Compound & Space group & Case & Functional & Remark & Result & experiment \\
\hline
K(H$_2$S)(SH) & #36 & - & r2SCAN+rVV10 & - & energy above the hull (EAH) 28 meV per atom; cohesive energy per atom 2.87 eV/atom; density 1.75 g/cm³ & - \\
PuRh$_3$ & #221 & (111) plane strained biaxially by +3.6% & HSE06 hybrid DFT & - & calculated bandgap energy 0.00 eV & unstrained PuRh3 (AuCu3 type, Pm-3m): band gap 0 eV (metallic, no gap) \\
C$_{26}$H$_{32}$Cl$_2$N$_4$NiO$_2$ & #2 & - & r2SCAN+rVV10 & - & energy above the hull (EAH) 122 meV per atom; cohesive energy per atom 4.80 eV/atom; density 1.58 g/cm³ & - \\
Sr3Al2N4 & Pnna & at 600 K & r2SCAN meta-GGA & - & κ$_L$ along a in a single 100 nm grain 1.4 W/m·K; intragrain lattice thermal conductivity along b for a grain size of 100 nm 3.5 W/m·K; phonon thermal conductivity in the c direction inside one 100 nm grain 1.3 W/m·K & - \\
BiTeO$_4$ & #9 & conduction electrons & HSE06 with spin–orbit coupling & - & S (900 K, doping 1e+18 cm⁻³) -719 uV/K; S (900 K, doping 1e+19 cm⁻³) -521 uV/K; S (900 K, doping 1e+20 cm⁻³) -326 uV/K; S (900 K, doping 1e+21 cm⁻³) -140 uV/K & - \\
Cs$_2$TcI$_5$Br & #107 & - & r2SCAN+rVV10 & - & effective mass of electrons 1.80 m_e & - \\
Ag$_6$Mo$_{10}$O$_{33}$ & #2 & - & HSE06 hybrid DFT & - & calculated bandgap energy 3.12 eV & - \\
cesium auride (CsAu) & #63 & - & r2SCAN shifted to the HSE06 gap & - & zero-frequency electronic refractive index 2.95; ε$_∞$ 8.69; RI at 589 nm 2.96; long-wavelength refractive-index anisotropy 0.977; birefringence Δn at 589 nm 1.284; direct-transition absorption onset at α = 1 × 10⁴ cm⁻¹ 0.51 eV & - \\
YbZnSn & P63mc & - & r2SCAN with spin–orbit coupling & The undoped crystal's own electrons and holes change the coefficient by 10 μV/K or more up to 10²¹ per cm³ at 300 K, up to 10²¹ at 600 K and up to 10²¹ at 900 K, and the second set's often at heavier doping and lower temperature too. Those values, of which some even have their sign reversed, hang on the overlap, and on giving electrons and holes the same relaxation time. r2SCAN can close a real gap & intrinsic electron or hole concentration at 300 K 1.3e+21 per cm³; intrinsic electron or hole concentration at 600 K 2e+21 per cm³; intrinsic electron or hole concentration at 900 K 2.7e+21 per cm³ & - \\
modified pyrochlore RbFe$_2$F$_6$ & - & - & r2SCAN+U & - & energy above the hull (EAH) 0.0 meV per atom; density 3.90 g/cm³ & - \\
Ca$_8$Pt$_2$Bi & #12 & - & r2SCAN meta-GGA & - & intensity reflection coefficient at 450 nm 41 %; intensity reflection coefficient at 550 nm 47 %; intensity reflection coefficient at 633 nm 55 %; intensity reflection coefficient at 650 nm 56 % & - \\
CrFe$_7$ & #139 & - & r2SCAN meta-GGA & - & density of states at the Fermi level 0.50 per eV per atom & - \\